Calculated properties

With r2SCAN with independent particles and HSE06's gap, at 589 nm, we obtain for MoNaS2 (space group #2) (gap: HSE06, wavelength: 589, thickness: 500) a 589 nm refractive index of 4.29 and a birefringence value (Δn) at λ = 589 nm of 2.340.
Calculations on Ac3O6Sc (space group #146) with r2SCAN with independent particles and HSE06's gap, at 589 nm yield a 589 nm refractive index of 2.05.